1. RaTaF7 (P21/m): r²SCAN + SOC valence-band spin-splitting energy 0.00 meV, k-linear spin-splitting coefficient of the valence band 0.00 eV Å, conduction-band spin splitting 0.00 meV, linear spin-splitting coefficient of the conduction band 0.00 eV Å
2. C11H11Cl2N3O3 (P-1): r²SCAN + SOC valence-band spin-splitting energy 0.00 meV, k-linear spin-splitting coefficient of the valence band 0.00 eV Å, conduction-band spin splitting 0.00 meV, linear spin-splitting coefficient of the conduction band 0.00 eV Å
3. monoclinic BaAcGaS4 (P21/m, no. 11): r²SCAN + SOC valence-band spin-splitting energy 0.00 meV, k-linear spin-splitting coefficient of the valence band 0.00 eV Å, conduction-band spin splitting 0.00 meV, linear spin-splitting coefficient of the conduction band 0.00 eV Å
4. trigonal BaTlBi (P3m1, no. 156): r²SCAN + SOC valence-band spin-splitting energy 380 meV, conduction-band spin splitting 470 meV
5. monoclinic BaAg2SiSe2S2 (C2, no. 5): r²SCAN + SOC valence-band spin-splitting energy 0.00 meV, k-linear spin-splitting coefficient of the valence band 0.07 eV Å, conduction-band spin splitting 0.00 meV
6. rhombohedral NaY2SbO6 (R3, no. 146): r²SCAN + SOC valence-band spin-splitting energy 13 meV, conduction-band spin splitting 0.00 meV
7. tetragonal KLiZnSe2 (I-4m2, no. 119): r²SCAN + SOC valence-band spin-splitting energy 0.00 meV, conduction-band spin splitting 0.00 meV, linear spin-splitting coefficient of the conduction band 0.06 eV Å
8. delafossite silver aluminum oxide (R-3m, no. 166): r²SCAN + SOC valence-band spin-splitting energy 0.00 meV, k-linear spin-splitting coefficient of the valence band 0.00 eV Å, conduction-band spin splitting 0.00 meV, linear spin-splitting coefficient of the conduction band 0.00 eV Å